Simulation summary

Crystal; Symmetry; Case; Theory; Remark; Result
Sr5YTe6; C2/m; -; r2SCAN+rVV10; -; incompressibility 41 GPa
AgCuAl2Te4; I-4; -; r2SCAN+rVV10 and r2SCAN; -; "Raman shift Δν̃ of the most intense peak 134 cm-1; percentage share of the strongest Raman line in the spectrum's area 59; differential Raman cross section per unit volume of the strongest line 3200 ×10⁻⁹ per cm per sr; Raman efficiency summed over all modes 5500 ×10⁻⁹ per cm per sr; average ion-clamped dielectric constant 8.16"
Ca3Nb2O8; R-3m; -; LDA; -; computed electronic band gap 4.05 eV
LuAgTe2; P-3m1; (10-10) surface, 11.1 Å film; HSE06; -; computed electronic band gap 1.45 eV
PbSiC2; Pna21; (100) surface; r²SCAN; -; surface formation energy 0.87 J/m2
Rb4Ni3F10; I4/mmm; -; r2SCAN+U; -; electron eff. mass (ab plane) 2.8 mₑ
Ca6NpO8; Fm-3m; -; r2SCAN+U; -; Np magnetic moment 2.58 μB
Na2S2O3 (sodium thiosulphate); P21/c; H_i; r2SCAN with HSE06 band edges; -; "unpaired electron number in the q = +1 state 0.00; unpaired electron number in the q = 0 state 1; unpaired electron number in the q = -1 state 0.00"
BaFe2(P2O7)F2; Pmmn; -; r2SCAN+U; -; "main component Vzz of the EFG tensor at P 5.63 ×10²¹ V/m²; ηQ(P) 0.16; main component Vzz of the EFG tensor at F 2.70 ×10²¹ V/m²; ηQ(F) 0.96"
BaFeRhO6; P312; -; r²SCAN; -; magnetic moment 0.56 μB per atom
Re6CoPd; P-6m2; -; r²SCAN; -; "reflectance (λ = 450 nm) 62 %; reflectance (λ = 550 nm) 58 %; reflectance (λ = 633 nm) 56 %; reflectance (λ = 650 nm) 57 %"
YCo2Mg3; P6/mmm; -; HSE06; -; magnetic moment 0.57 μB per atom
Cs3TlNp2Se6; C2/m; -; r2SCAN+rVV10; -; electron effective mass m* 14.00 mₑ
FeAmO3; Pnma; -; r2SCAN+U; -; "b-axis electron effective mass 6.6 mₑ; electron effective mass along c 7.1 mₑ; effective electron mass in the a direction 9.3 mₑ"
CaNi5As3; Cmcm; -; r²SCAN; -; "imaginary dielectric function ε2 (interband only) at 0.5 eV 65; imaginary dielectric function ε2 (interband only) at 0.75 eV 42; imaginary dielectric function ε2 (interband only) at 1 eV 36; imaginary dielectric function ε2 (interband only) at 1.25 eV 29; imaginary dielectric function ε2 (interband only) at 1.5 eV 23; imaginary dielectric function ε2 (interband only) at 2 eV 18"
CaMoO3; C2/c; -; r2SCAN+U; -; θCW -127 K
Ca2Zn(BO3)2; C2/m; -; HSE06; -; computed electronic band gap 6.02 eV
InMo3Te3; P63/m; -; r2SCAN+rVV10; -; "rigidity modulus 25.4 GPa; Young's modulus 63.5 GPa; Poisson's ratio 0.25; ρ 7.35 g cm⁻³; bulk modulus 35.1 GPa; universal anisotropy index A^U 2.2"
Ba4SbTe2I; I4/mmm; -; PBEsol; -; lowest zone-centre optic mode frequency (negative when imaginary) 38.22 cm-1
MnCoCu2Te4; P-42m; -; PET-OMat-S (machine-learned potential); -; incompressibility 20 GPa
Al0.25Ga0.75As0.375Sb0.625/InxGa1−xAs (x = 0.375) interface, coherently strained to (001)-oriented InP; -; -; HSE06 + spin-orbit coupling; -; "VBO (Al0.25Ga0.75As0.375Sb0.625 − In0.375Ga0.625As) 0.350 eV; computed bandgap of In0.375Ga0.625As 0.602 eV"
ZnTa2N4; Fd-3m; negative charge carriers (e⁻); HSE06 + spin-orbit coupling; -; "(PF/τ)_max (300 K) 4.0 ×10¹⁰ W/(m K² s); (PF/τ)_max (600 K) 11 ×10¹⁰ W/(m K² s); (PF/τ)_max (900 K) 20 ×10¹⁰ W/(m K² s)"
η′-Cu6Sn5(001)/silicon carbide (110) [F-43m] stack; -; -; r2SCAN+rVV10; this method failed a lab check: work of separation; work of separation 2.30 J/m2
Ca3Fe4V6O24; P-1; -; r2SCAN+U shifted to the HSE06 gap; -; "refractive index extrapolated to infinite wavelength 2.07; clamped-ion dielectric permittivity ε(∞) 4.29; n(589 nm) 2.16; birefringence Δn at long wavelengths 0.056; Δn(589 nm) 0.061; Abbe number Vd 17"
Y2O2(CO3) (yttrium oxycarbonate); Cmcm; -; r2SCAN+D4; -; formation energy from the elements -3.10 eV per atom
Mg2Pd9Sn; P4/mmm; 119Sn Mössbauer spectrum; r²SCAN; -; "Sn isomer shift relative to CaSnO3 or SnO2 1.68 mm/s; QS(Sn) 0.09 mm/s; main component Vzz of the EFG tensor at Sn -1.13 ×10²¹ V/m²; ηQ(Sn) 0.00"
SrLaAsTe; R3m; -; r2SCAN + spin-orbit coupling; The undoped crystal's own electrons and holes change the coefficient by 10 μV/K or more up to 10¹⁸ per cm³ at 900 K, and the second set's often at heavier doping and lower temperature too. Those values hang on the gap, and on giving electrons and holes the same relaxation time. r2SCAN usually makes a gap too narrow. HSE06 gives these bands a gap of 1.12 eV; "intrinsic conductivity per unit relaxation time (σ/τ) at T = 600 K 0.00048 ×10¹⁸ per Ω m s; intrinsic conductivity per unit relaxation time (σ/τ) at T = 900 K 0.022 ×10¹⁸ per Ω m s"
Rb2CeBiSe4; P2/m; -; r2SCAN+rVV10; -; "main component Vzz of the EFG tensor at Bi 4.69 ×10²¹ V/m²; ηQ(Bi) 0.81; size of the Bi NMR quadrupolar coupling CQ 47.8 MHz; highest pure quadrupole resonance frequency of bismuth 7.53 MHz"
CuNiGaAl; P4mm; -; PBEsol; -; V/N 12.3 A^3/atom
SrSF; Cmce; -; r²SCAN; -; "maximum phonon frequency 494 cm-1; ⟨ωph⟩ 197 cm-1; θD (from mean phonon frequency) 377 K; maximum phonon gap width Δω_max 132 cm-1; zero-point vibrational energy 36.6 meV/atom; specific heat capacity at constant volume cV (T = 298 K) 0.495 J/(g K)"
MoIrPt2; Pmm2; -; r²SCAN; -; formation energy from the elements -0.25 eV per atom
SrGa2O4 (strontium gallate); P21; N_O, on the 2a site, fractional coordinates 0.43, 0.17, 0.26; r2SCAN with HSE06 band edges; -; "(0/+) thermodynamic transition level above the valence band edge 1.05 eV; (0/+) thermodynamic transition level below the conduction band edge 3.76 eV; (−/0) thermodynamic transition level above the valence band edge 2.70 eV; (−/0) thermodynamic transition level below the conduction band edge 2.10 eV"